Calculated properties

| Crystal | Symmetry | Theory | Result |
|---|---|---|---|
| Y2BiTe | R-3m | MS-PBEl | conventional cell volume (hexagonal axes) 365.3 Å³; number of formula units Z 3 |
| AgSn3 | I4/mmm | AM05 | volume of the unit cell 190.9 Å³; number of atoms in the cell 8; volume per atom 23.87 Å³ |
| NaSmSe2 | R-3m | DFT (r2SCAN) | volume of the conventional unit cell (hexagonal axes) 322.8 Å³; number of formula units Z 3 |
| Sr4Pb3SnTe8 | R-3m | r2SCAN+rVV10 | volume of the conventional unit cell (hexagonal axes) 1709 Å³; number of formula units Z 3 |
| LaSeO3F | P2_1/m | DFT (r2SCAN) | volume of the unit cell (12 atoms) 233.7 Å³ |
| Ta2C | P6_3/mmc | DFT (r2SCAN) | unit cell volume 84.84 Å³; number of formula units Z 2 |
| Ga2Sc3InN6 | P1 | hybrid DFT (HSE06) | cell volume (12 atoms) 162.6 Å³; volume per atom 13.55 Å³ |
| InSbSeTe2 | R3m | DFT (LDA) | volume of the unit cell (hexagonal axes, 15 atoms) 429.5 Å³ |